According to r2SCAN, Ta5Rh4Pt (P4/mmm, #123) has an elastic constant C11 of 424 GPa, an elastic constant C12 of 152 GPa, an elastic constant C13 of 185 GPa, an elastic constant C33 of 435 GPa, an elastic constant C44 of 122 GPa and an elastic constant C66 of 35.4 GPa.
At the r2SCAN level, rock-salt BaPo shows a r2SCAN electronic dielectric constant of 6.02.
According to r²SCAN+rVV10, K3La2TbSe6 (C2/m) (remark: 4f levels left out) has an energy above the convex hull of 5 meV atom⁻¹ and a ρ_calc of 4.62 g cm⁻³.
At the r2SCAN level, AuGaO2 (P6_3/mmc, #194) shows an energy above the convex hull of 3 meV atom⁻¹, a cohesive energy of the solid of 4.32 eV per atom, a ρ_calc of 10.31 g cm⁻³ and an E_form (SOC) of -1.327 eV per atom.
According to r2SCAN, AuInS2 (P2/c, #13) has a V_zz(In) of -7.69 ×10²¹ V/m², a η of the EFG at In of 0.05, an In quadrupolar coupling magnitude of 144 MHz, a highest pure quadrupole resonance frequency of indium of 23.9 MHz, a V_zz(S) of 4.97 ×10²¹ V/m² and a η of the EFG at S of 0.58.
According to r²SCAN+rVV10 with HSE06 band edges, a bilayer with GeBi2Te4 on top of SnS2 (remark: this method failed a lab check: barrier for holes) has a valence band step from GeBi2Te4 to SnS2 of -1.840 eV.
At the r2SCAN level, La2NiPt6B (R-3m, #166) shows a formation energy from the elements of -0.86 eV per atom.
At the r2SCAN level, RbSc5S8 (C2/m, #12) shows a V_zz(Rb) of 4.61 ×10²¹ V/m², a η of the EFG at Rb of 0.76, a Rb quadrupolar coupling magnitude of 14.9 MHz and a highest pure quadrupole resonance frequency of rubidium of 8.12 MHz.
At the r²SCAN+U shifted to the HSE06 gap level, CaFeF4 (I4/mcm, #140) shows an ordinary refractive index at 589 nm of 1.53 and a refractive index at 589 nm for light polarized along c of 1.52.
According to HSE06+SOC, the junction between Cd0.125Zn0.875O and ZnO, coherently strained to (10−10)-oriented GaN (remark: this method failed a lab check: barrier for holes) has a valence band step from ZnO to Cd0.125Zn0.875O of 0.0567 eV.
According to r²SCAN+U, Fe3Ge2O8 (P2_1/c, #14) has a Fe-projected ⟨ω_ph⟩ of 232 cm-1, a Ge-projected ⟨ω_ph⟩ of 296 cm-1 and an O-projected ⟨ω_ph⟩ of 465 cm-1.
At the r2SCAN level, Sc2MgNi (F-43m, #216) shows a rigidity modulus of 37 GPa and an elastic modulus of 94 GPa.
According to PBEsol, ZrTi2VN4 (F222, #22) has a unit-cell parameter a of 6.070 Å, a unit cell dimension b of 6.086 Å and a unit-cell edge length c of 8.525 Å.
According to HSE06+SOC, the junction between AlAs0.5P0.5 and Hg0.1875Mg0.8125S0.75Se0.25, coherently strained to (110)-oriented Ge has a valence band step from Hg0.1875Mg0.8125S0.75Se0.25 to AlAs0.5P0.5 of 1.255 eV, a calculated E_g(AlAs0.5P0.5) of 2.000 eV and a calculated E_g(Hg0.1875Mg0.8125S0.75Se0.25) of 2.879 eV.
According to r2SCAN, La2Cu2In (P4/mbm) has a plasma frequency ω_p of 3.4 eV, an rms electron speed at E_F of 0.39 ×10⁶ m/s, a logarithmic average phonon frequency ω_log of 7.7 meV, an α²F(ω)/ω-weighted RMS phonon energy of 9.8 meV, an Eliashberg function moment 2∫ω α²F(ω) dω of 66 meV² and a median phonon energy weighted by α²F(ω)/ω of 8.2 meV.
According to r²SCAN+rVV10, C17H13ClN2O (P-1, #2) has an energy above the convex hull of 274 meV atom⁻¹, a cohesive energy of the solid of 5.18 eV per atom and a ρ_calc of 1.39 g cm⁻³.
According to r2SCAN, CuInS2 (Pna2_1, #33) has a constant-volume specific heat capacity at 298 K of 0.377 J/(g K).
According to r²SCAN+rVV10, alpha-PbO (P4/nmm) (+2% uniaxial strain along [100]) has a unit-cell edge length c of 5.010 Å, a ρ_calc of 9.347 g cm⁻³, a ⟨d_NN⟩ of 2.304 Å, a distance from lead to the closest atom in its first coordination shell of 2.304 Å, a maximum first-shell Pb–neighbour separation r_max of 2.328 Å and a mean transverse normal strain of -0.986 %. As measured, unstrained PbO (litharge, P4/nmm) has a density of 9.36 g/cm³. As measured, unstrained PbO (tetragonal, P4/nmm) has a = 3.976, c = 5.025 Å.
According to r2SCAN, AuIn (P6_3/mmc, #194) has a formation energy from the elements of -0.28 eV per atom. In experiments on AuIn (phase not stated), the formation enthalpy is -10.8 kcal/mol (298.15 K).
According to r²SCAN+rVV10, Rb2PbHg2Te4 (C2/m, #12) has an electron effective mass m* of 0.37 m_0.
According to HSE06, Rb2Pd3ZrS6 (Fmmm, #69) has a calculated E_g (direct) of 2.30 eV and a calculated electronic band gap E_g with SOC included of 2.19 eV.
At the r2SCAN level, Sr7Ge3 (P6_3mc, #186) shows an interstitial electron count per f.u. of 0.63.
At the r²SCAN with HSE06 band edges level, the Mo5Si3/AlN(10-10) interface (remark: this method failed its lab check) shows a Schottky barrier height for electrons of 2.44 eV and a Schottky barrier height for holes of 3.16 eV.
At the r²SCAN+rVV10 shifted to the HSE06 gap level, C3H7KN8O4 (P-1, #2) shows a direct-transition absorption onset at α = 1 × 10⁴ cm⁻¹ of 4.33 eV, a calculated absorption onset relative to the band gap of 0.04 eV, a direct-transition absorption onset at α = 10 × 10⁴ cm⁻¹ of 4.38 eV, an α at 589 nm (direct transitions only) of 0.00 per μm and an ideal PCE at 0.5 μm absorber thickness (direct transitions only) of 0.0 %.